First-principles data

KMn₂Cl₆ (potassium manganese chloride) (space group I4̄2m, no. 121) was studied in r2SCAN+U+rVV10, where its maximum local magnetic moment equals 4.23 μ_B, its net magnetization equals 0.47 T, its magnitude of the spin polarization at the Fermi level equals 100 % and its energy gain of the FM state over the most stable alternative spin configuration equals 48 meV per magnetic atom.